Q: What does r2SCAN meta-GGA give for a (110) slab of tetragonal Mn3Ni4Ge (P4/mmm)?
A: The γ_surf is 1.87 J m⁻².

Q: What does r2SCAN+U give for the (10-14) surface of Mg2FeOsO6 (R3) (remark: may be polar)?
A: The γ_surf is 1.46 J m⁻².

Q: What does GGA-PBEsol give for the (010) surface of orthorhombic CoSe2 (Pnnm) (11.4 Å film)?
A: The γ_surf is 0.52 J m⁻².

Task: estimate the r2SCAN meta-GGA result for a (10-2) slab of monoclinic NaNb3O8 (P21/c).
Answer: γ_surf 0.91 J m⁻²

Q: What does r2SCAN meta-GGA give for a (11-1) slab of monoclinic Hf2Ni7 (C2/m) (no spin)?
A: The γ_surf is 2.50 J m⁻².

Task: estimate the r2SCAN meta-GGA result for a (001) slab of tetragonal Ti4NbIn3 (I4/mmm).
Answer: γ_surf 1.69 J m⁻²

Q: What does r2SCAN meta-GGA give for a (0001) slab of trigonal TlPbSbO6 (P312)?
A: The γ_surf is 0.69 J m⁻².

Q: What does r2SCAN meta-GGA give for the (110) surface of SbO(PO4) (C2/c)?
A: The γ_surf is 1.02 J m⁻².